Simulation summary

crystal, symmetry, functional, result
2D heterostructure SiH/In2Se3-tet, -, HSE06 with r²SCAN's spin-orbit shift, computed Eg(In2Se3-tet) 1.50 eV; computed Eg(SiH) 2.91 eV
monoclinic K2LiPuBr6, "P2_1/c, no. 14", r²SCAN+U, average QTAIM charge of K 0.86 e; average QTAIM charge of Li 0.92 e; average QTAIM charge of Pu 1.94 e; average QTAIM charge of Br -0.76 e
hexagonal Y3Mg3IrCuAl, "P-6, no. 174", r²SCAN, ρλ along the worst axis 28.7 ×10⁻¹⁶ Ω m²
cubic Nb6BiSb(111) surface, "F4_132, no. 210", r²SCAN, work function φ 3.76 eV